Computed values

Q: What does HSE06+D3(BJ) give for NbSn3S8 (P-3m1)?
A: The calculated band gap is 0.00 eV.

Task: estimate the DFT-HSE06 result for a random substitutional alloy of ZnSnSbP (No. 122).
Answer: calculated band gap with spin-orbit coupling 0.59 eV and calculated gap bowing 1.78 eV